lanthanum magnesium copper germanide LaMg₂Cu₂Ge₂ (space group R3̄m, #166) | DFT-r2SCAN | conventional cell volume (hexagonal axes) 397.1 Å³ | number of formula units Z 3 | volume per atom 18.91 Å³
Zn3Se2S (space group Cmc21) | HSE06+D3 | conventional cell volume 507.8 Å³ | number of atoms in the cell 24
zirconium cobalt silicide ZrCo₆Si₆ (space group P6/mmm, #191) | MACE-MPA-0 (machine-learned potential) | conventional cell volume (Z = 1) 156.7 Å³
Ca2YO3 (space group P-3m1) | MACE-MPA-0 (machine-learned potential) | conventional cell volume 87.35 Å³ | number of atoms in the cell 6 | volume per atom 14.56 Å³
lead lanthanum iodide PbLa₄I₅ (space group C2/m, #12) | DFT-r2SCAN | conventional cell volume (Z = 2) 825.6 Å³
Nb2W2CN3 (space group Pmm2) | r2SCAN+SOC | conventional cell volume (Z = 1) 85.08 Å³
HgBe₃S₃Se (space group R3m, #160) | DFT-HSE06 | conventional cell volume (hexagonal axes, 24 atoms) 420.0 Å³
sodium cesium iodide Na₄CsI₅ (space group Immm, #71) | DFT-PBEsol | conventional cell volume (20 atoms) 758.3 Å³ | volume per atom 37.91 Å³
PtSe (space group P42/mmc) | r2SCANh | conventional cell volume 86.00 Å³ | number of atoms in the cell 4
NaAcMg₄Zn₁₂N₁₂ (space group P1, #1) | r2SCANh | conventional cell volume (Z = 1) 377.1 Å³
cesium tin phosphide Cs₂SnP₂ (space group Ibam, #72) | DFT-PBE | conventional cell volume (Z = 4) 772.0 Å³
vanadium hafnium sulfide VHfS₄ (space group P2/m, #10) | DFT (LDA) (remark: doubtful) | conventional cell volume 106.2 Å³ | number of atoms in the cell 6 | volume per atom 17.70 Å³